Simulation summary

According to hybrid DFT (HSE06), the (0001) facet of ilmenite-type MnSnO$_{3}$ (Mn termination above 3 O, from the bulk band edges) has an E$_{vac}$ − E$_{VBM}$ of 5.52 eV.
According to r2SCAN+rVV10, the (0001) facet of Ho1 Na1 Se2 (space group R$\bar{3}$m, No. 166) (a half layer of Na termination above Se, from the bulk band edges) (remark: 4f levels left out) has an E$_{vac}$ − E$_{VBM}$ of 3.27 eV.
According to DFT (r2SCAN), the (0001) facet of Cd1 O6 Sb2 (space group P$\bar{3}$1m, No. 162) has an E$_{vac}$ − E$_{VBM}$ of 7.30 eV.
At the r2SCAN+rVV10 level, the (11$\bar{2}$0) facet of ordered InP$_{0.25}$As$_{0.25}$Sb$_{0.5}$ (space group P3m1, No. 156) (t$_{film}$ = 6.6 Å) shows an E$_{vac}$ − E$_{VBM}$ of 5.25 eV.